Simulation summary

With DFT (r2SCAN), we obtain for Fe2Pd7 (Fmmm) a local magnetic moment on Fe of 3.54 μB.
With r2SCAN+U, we obtain for Ca2ZnFeO6 (R-3) a local magnetic moment on Zn of -0.13 μB, a local magnetic moment on Fe of 2.94 μB and a local magnetic moment on O of -0.18 μB.